First-principles data

r2SCAN run on orthorhombic BaGaF5 (P212121, orthorhombic) finished: CV at 50 K = 35.7 J/(mol K), CV at 100 K = 79.1 J/(mol K), CV at 200 K = 128.1 J/(mol K), CV at 298 K = 149.1 J/(mol K), CV at 600 K = 167.3 J/(mol K), CV at 1000 K = 172.2 J/(mol K)
self-consistent phonons (a learned potential corrected by r²SCAN, on DFT's structure as the potential relaxed it when warm) run on tetragonal Ag2GaBS4 (I-4, tetragonal) finished: SCPH phonon entropy Sph(300 K) from an ML potential with an r²SCAN correction = 239.2 J/(mol K), SCPH phonon free energy at room temperature using a machine-learned potential corrected to r2SCAN = -3.1 meV/atom, mean atomic volume at room temperature by SCPH with an r²SCAN-corrected machine-learned force field = 18.96 A^3/atom, degree of anharmonicity at room temperature (SCPH, machine-learned potential corrected to r2SCAN) = 0.263
r2SCAN run on orthorhombic Sc5Bi3 (Pnma, orthorhombic) finished: energy above the convex hull = 0.0 meV/atom, energy of cohesion = 4.08 eV atom⁻¹, N(EF) = 0.73 per eV per atom, Sommerfeld parameter γ from the bare DOS at EF = 13.68 mJ/(mol K²), density = 7.16 g/cm³, formation energy E_f calculated with spin–orbit coupling (SOC) = -0.679 eV atom⁻¹
r²SCAN+rVV10 run on WTe2I (Pmmn) finished: energy above the convex hull = 74 meV/atom, energy of cohesion = 3.78 eV atom⁻¹, N(EF) = 0.36 per eV per atom, Sommerfeld parameter γ from the bare DOS at EF = 3.36 mJ/(mol K²), density = 7.91 g/cm³, formation energy E_f calculated with spin–orbit coupling (SOC) = -0.059 eV atom⁻¹